First-principles data

formula & space group & functional & result \\
\hline
TlUP2O8 & P-3m1, no. 164 & r2SCAN+U & energy above the convex hull 15 meV/atom; ρ 4.99 g/cm^3 \\
ZrCe3Rb3S8 & R-3m, no. 166 & r2SCAN+rVV10 & energy above the convex hull 24 meV/atom; E_coh per atom 5.13 eV/atom; ρ 3.76 g/cm^3 \\
PuAgFr2Br6 & Fm-3m, no. 225 & r2SCAN+U & energy above the convex hull 0.0 meV/atom; ρ 5.66 g/cm^3 \\
CsCuOsBr6 & P312 & r2SCAN+rVV10 & energy above the convex hull 116 meV/atom; E_coh per atom 3.11 eV/atom; ρ 4.73 g/cm^3; ΔH_f (incl. SOC) -0.631 eV/atom \\
Zn2CrWO6 & P21/c & r2SCAN+U & energy above the convex hull 102 meV/atom; ρ 7.57 g/cm^3 \\
FeLi2F5 & Cmcm, no. 63 & r2SCAN+U & energy above the convex hull 29 meV/atom; ρ 2.95 g/cm^3 \\
PaTl2RbF8 & I-4m2, no. 119 & r2SCAN meta-GGA & energy above the convex hull 5 meV/atom; E_coh per atom 4.77 eV/atom; ρ 6.27 g/cm^3; ΔH_f (incl. SOC) -3.223 eV/atom \\
W3PuK2O12 & R-3m, no. 166 & r2SCAN+U & energy above the convex hull 80 meV/atom; ρ 6.05 g/cm^3 \\
SnPuK2S4 & P2/m, no. 10 & r2SCAN+rVV10 & energy above the convex hull 39 meV/atom; E_coh per atom 4.09 eV/atom; ρ 4.49 g/cm^3; ΔH_f (incl. SOC) -1.424 eV/atom \\
Fe(SeO3)F & P21/c & r2SCAN+U & energy above the convex hull 0.0 meV/atom; ρ 4.32 g/cm^3 \\
AuNa3O2 & P42/mnm, no. 136 & r2SCAN meta-GGA & energy above the convex hull 0.0 meV/atom; E_coh per atom 3.26 eV/atom; ρ 4.65 g/cm^3; ΔH_f (incl. SOC) -1.201 eV/atom \\
Cs5BrCl4 & I4/m, no. 87 & r2SCAN+rVV10 & energy above the convex hull 42 meV/atom; E_coh per atom 3.30 eV/atom; ρ 3.45 g/cm^3 \\
SrBi3O4Cl3 & I4mm & r2SCAN+rVV10 & energy above the convex hull 23 meV/atom; E_coh per atom 4.11 eV/atom; ρ 7.11 g/cm^3; ΔH_f (incl. SOC) -1.721 eV/atom \\
C2H6AuO2PS2 & P-1, no. 2 & r2SCAN+rVV10 & energy above the convex hull 133 meV/atom; E_coh per atom 3.96 eV/atom; ρ 3.30 g/cm^3; ΔH_f (incl. SOC) -0.479 eV/atom \\
BaMgO2 & P3121 & r2SCAN meta-GGA & energy above the convex hull 55 meV/atom; E_coh per atom 5.17 eV/atom; ρ 4.74 g/cm^3 \\
Ag3PS3 & R3c, no. 161 & r2SCAN meta-GGA & energy above the convex hull 66 meV/atom; E_coh per atom 3.14 eV/atom; ρ 5.05 g/cm^3 \\